[DFT (r2SCAN)] SrYb2(PO4)2·2H2O (space group C2/m): 450 nm reflectance = 7 %, 550 nm reflectance = 6 %, 633 nm reflectance = 9 %, 650 nm reflectance = 9 %